Computed values

1. TiPt3 [P63/mmc, hexagonal]: r²SCAN density 17.44 g/cm³, energy above competing phases 14 meV/atom, cohesive energy 6.34 eV/atom, states at Fermi level 0.24 per eV per atom
2. Li2CaHfF8 [I-4, tetragonal]: r²SCAN density 4.69 g/cm³, energy above competing phases -14 meV/atom, cohesive energy 5.41 eV/atom
3. Ga2AsN [P-4m2, tetragonal]: GGA-PBEsol density 5.777 g/cm³, mean distance to the nearest neighbour 2.135 Å, lattice constant a 3.598 Å, lattice constant c 5.072 Å, mean distance from the N site to its 4 nearest neighbours 2.058 Å
4. manganese dibromide (MnBr2) [C2/m, monoclinic]: r²SCAN+U density 4.34 g/cm³, energy above competing phases 29 meV/atom [experiment: MnBr2 (hexagonal, P-3m1): density = 4.38 g/cm³]